Calculated properties

K5Cl3Br2 (C2/m)
functional: PET-MAD-S 1.6 (machine-learned potential)
conventional cell volume: 660.5 Å³
number of formula units Z: 2
volume per atom: 33.02 Å³

Ni2PdSi4 (R-3m)
functional: DFT-r2SCAN
conventional cell volume (hexagonal axes): 285.0 Å³
number of atoms in the cell: 21

ordered Zr0.25Ti0.75Si (Pm)
functional: PET-MAD-S 1.6 (machine-learned potential)
conventional cell volume: 124.7 Å³
number of atoms in the cell: 8
volume per atom: 15.59 Å³

HfTe (I41md)
functional: SCAN
conventional cell volume (8 atoms): 183.1 Å³
volume per atom: 22.89 Å³

V3H4 (Fd-3m)
functional: DFT-r2SCAN
conventional cell volume (Z = 8): 426.7 Å³

ordered Si0.5Ge0.5 (P2/c)
functional: PET-MAD-S 1.6 (machine-learned potential)
conventional cell volume: 67.54 Å³
number of atoms in the cell: 4

Fe2NiPd6 (Fmmm)
functional: DFT-r2SCAN
conventional cell volume (36 atoms): 502.9 Å³

Ba2Mg6Si3 (P-62m)
functional: DFT-r2SCAN
conventional cell volume (Z = 1): 284.9 Å³
volume per atom: 25.90 Å³

beta-SbO2 (C2/c)
functional: DFT-r2SCAN
conventional cell volume (24 atoms): 307.8 Å³

CaCd2O3 (P-3m1)
functional: optPBE-vdW
conventional cell volume: 82.99 Å³
number of formula units Z: 1
volume per atom: 13.83 Å³

EuAl2Ge2 (P-3m1)
functional: DFT-PBEsol
conventional cell volume: 106.6 Å³
number of formula units Z: 1

Li4Mn8Fe3AlO16 (Pmmm)
functional: r2SCAN+U
conventional cell volume: 314.6 Å³
number of atoms in the cell: 32